We ran r2SCAN with HSE06 band edges on In6WO12 in R-3 and found that its p type limit above valence band is 2.08 eV and its n type limit below conduction band is 0.02 eV.
We ran r2SCAN meta-GGA on the AlSb(001)/Re interface and found that its interface energy is 1.40 J/m².
We ran r2SCAN meta-GGA on Y$_2$Bi$_2$O$_7$ in #4 and found that its energy above hull is 76 meV/atom, its cohesive energy is 5.29 eV/atom, its density is 7.34 g/cm³ and its formation energy with spin-orbit coupling is -2.235 eV/atom.
We ran r2SCAN meta-GGA on Co2PdPtSi2 in P4mm and found that its unscreened plasma energy of free electrons is 3.94 eV, its least unscreened plasma energy over polarisations is 3.71 eV, its lowest plasmon is 19.29 eV, its sunlight absorbed by an opaque piece is 51 %, its daylight through a 10 nm film is 23 % and its width of hyperbolic range is 0.00 eV.
When melt-quenched amorphous In$_8$Se$_{72}$Te$_{20}$ is calculated with r2SCAN+rVV10 (remark: a learned potential made the glass; its conductivities tend to be high), the Cahill-Pohl minimum thermal conductivity at 300 K is 0.24 W/(m K), the Cahill-Pohl minimum thermal conductivity at high temperature is 0.24 W/(m K), the longitudinal speed of sound is 2.12 km/s and the transverse speed of sound is 1.12 km/s.
We ran HSE06 hybrid DFT on BaMg$_2$Ni$_3$ in #123 and found that its density of states within about 0.2 eV of the Fermi level is 0.504 states/eV per atom.
When N vacancy in Y2(CN2)3 in R-3c is calculated with DD-RSH-CAM, the transition level above valence band (-2/-3) is 6.30 eV and the transition level below conduction band (-2/-3) is 0.45 eV.
When Al$_4$GeSb$_2$Te in #121 (temperature: 300) is calculated with Boltzmann equation in the hybrid HSE06+D3, the mean lattice thermal conductivity at 300 K by the Boltzmann equation in HSE06 is 30.49 W/(m K), the lattice thermal conductivity in its worst direction at 300 K by the Boltzmann equation in HSE06 is 28.84 W/(m K), the ratio of the best direction's lattice thermal conductivity to the worst's at 300 K by the Boltzmann equation in HSE06 is 1.09, the mean width of the phonons, as a share of their frequency, at 300 K by the Boltzmann equation in HSE06 is 0.47 % and the share of the lattice thermal conductivity that is tunnelling between modes at 300 K by the Boltzmann equation in HSE06 is 0.33 %.
We ran HSEsol on Ca$_6$HgZn$_{14}$Sb$_{14}$ in #147 (spin polarisation off) and found that its density is 5.86 g/cm³.
We ran r2SCAN+rVV10 on TlSrVS$_4$ in #11 and found that its nearest neighbours (V–S) is 2.14 Å, its nearest neighbours (Sr–S) is 2.98 Å and its nearest neighbours (Tl–S) is 3.26 Å.
When O$_{\mathrm{i}}$ in rhombohedral barium titanium oxide is calculated with HSE06 hybrid DFT, the zero phonon line (electron capture at charge +1) is 3.29 eV, the relaxation energy (electron capture at charge +1) is 1.19 eV, the mean phonon energy (electron capture at charge +1) is 105 meV, the lower bound on the Huang Rhys factor (electron capture at charge +1) is 11.3, the classical barrier to nonradiative capture (electron capture at charge +1) is 0.93 eV and the emission peak if radiative (electron capture at charge +1) is 2.10 eV.
When Pr$_2$MoB$_2$O$_9$ in #2 is calculated with r2SCAN meta-GGA (remark: 4f levels left out), the gap slope with pressure is -55.3 meV/GPa, the calculated gap slope with log volume is 4.65 eV and the hydrostatic bulk modulus is 84.0 GPa.